First-principles data

formula  space group  case  method  result
Ca2MnCl6  No. 12  transition: Curie  r2SCAN+U fit to orders  Curie-Weiss temperature from energy mapping 13 K; spin-wave bandwidth (total-energy mapping method) 2 meV
Fe4O5  No. 63  transition: Néel  r2SCAN+U fit to orders  Curie-Weiss temperature from energy mapping -368 K
Cd2Cr3RhTe8  No. 15  transition: Curie  r2SCAN fit to orders  Curie-Weiss temperature from energy mapping 205 K
Ac2CoMnO6  No. 12  transition: Curie  r2SCAN+U fit to orders  Curie-Weiss temperature from energy mapping 494 K; spin-wave bandwidth (total-energy mapping method) 172 meV; spin wave stiffness coefficient from exchange constants fitted to spin configurations 222 meV Å²